Computed values

Crystal; Symmetry; Case; Method; Remark; Result
BaYCuS3; Cmcm; (100) surface, ending in BaYCuS3 over BaYCuS3, from the bulk band edges; DFT (r2SCAN); -; surface electron affinity 2.7 eV
β-MoSi2; P6222; (10-10) surface, ending in Mo over 2 Si, from the bulk band edges; DFT (r2SCAN); -; surface electron affinity 3.3 eV
PdCo2Ta4Se12; -; neutral Se vacancy (site 6 of 6) in a sheet, 38-atom cell; HISS; -; electron affinity 5.6 eV
LaFeN2(10-10) slab; P3121, trigonal; top layer N, then LaFe, from the bulk band edges; hybrid DFT (HSE06); -; surface electron affinity 2.0 eV
La15GdO24(110) slab; C2, monoclinic; top layer O, then LaO, from the bulk band edges; DFT (r2SCAN); -; surface electron affinity 0.6 eV
C6H12CaMnO12; C2/c; (31-1) surface, ending in H (out of CH4O) over H, HO (out of HO2), half a plane of H2O2, O (out of HO2), CH3O (out of CH4O) and O, from the bulk band edges; hybrid DFT (HSE06); -; surface electron affinity 1.4 eV
K2AlF5(101) slab; P4/mmm, tetragonal; top layer KF, then 2 F, from the bulk band edges; DFT (r2SCAN); -; surface electron affinity -0.3 eV
Sn5O6; P21/c; (100) surface, ending in Sn over O, O, Sn and O, from the bulk band edges; r2SCAN+rVV10; -; surface electron affinity 3.2 eV
AlGeO3(11-20) slab; P-31m, trigonal; 9.7 Å film; DFT (r2SCAN); -; surface electron affinity 4.9 eV
WO3(010) slab; P21/c, monoclinic; top layer W, then O, from the bulk band edges; hybrid DFT (HSE06); -; surface electron affinity 6.4 eV
Nd3TaO7(110) slab; C2221, orthorhombic; top layer O, then 2 O, from the bulk band edges; DFT (r2SCAN); 4f levels left out; surface electron affinity 2.0 eV
CsNiBr3(11-20) slab; P63/mmc, hexagonal; 7.4 Å film; DFT (r2SCAN); -; surface electron affinity 4.0 eV
ZrS3; Cmcm; (170) surface, ending in S over S, Zr, S, S, S, S, Zr, S and Zr, from the bulk band edges; r2SCAN+rVV10; -; surface electron affinity 4.8 eV
Mg3Ta6O11(01-11) slab; P-3m1, trigonal; top layer a half-occupied layer of Mg, then Ta4O5, from the bulk band edges; hybrid DFT (HSE06); -; surface electron affinity 3.2 eV
C24H18CuN2O8(100) slab; P-1, triclinic; top layer H (out of C2H2), then O, C, 2 H (out of CH2), a half-occupied layer of C, C (out of CH2), O, C2H (out of C2H2) and C2O, from the bulk band edges; r2SCAN+rVV10; -; surface electron affinity 4.4 eV
Ca3In2As4; Pnnm; (110) surface, ending in As over In, Ca and As, from the bulk band edges; hybrid DFT (HSE06); -; surface electron affinity 3.7 eV
KLiHgF6(11-20) slab; P312, trigonal; 8.1 Å film; DFT (r2SCAN); doubtful: the cells may differ in a second way, such as a distortion that only some of them made, so their differences needn't come from the stated change; surface electron affinity 7.8 eV
Ca2SiF8(110) slab; C2/m, monoclinic; top layer F, then F and Si, from the bulk band edges; DFT (r2SCAN); -; surface electron affinity 2.2 eV
Cu2MgSiTe4(101) slab; I-42m, tetragonal; top layer a half-occupied layer of Mg, then Te, from the bulk band edges; hybrid DFT (HSE06); -; surface electron affinity 3.9 eV
HgNO3I; Pnma, orthorhombic; nanosheet, 1 layer; rVV10; -; surface electron affinity 4.3 eV
Cs2SrPb2Se4(100) slab; C2/m, monoclinic; 8.3 Å film; hybrid DFT (HSE06); -; surface electron affinity 2.6 eV
YInSe3(11-20) slab; R3c, rhombohedral; 14.1 Å film; DFT (PBEsol); -; surface electron affinity 4.9 eV
ordered inverse spinel Zn2TiO4(100) slab; -; top layer a half-occupied layer of Zn, then 2 O, from the bulk band edges; hybrid DFT (HSE06); -; surface electron affinity 2.3 eV
C4H14CdCl4N2(001) slab; P21/c, monoclinic; top layer H (out of HCl), then Cl (out of HCl) and H, from the bulk band edges; hybrid DFT (HSE06); -; surface electron affinity 2.7 eV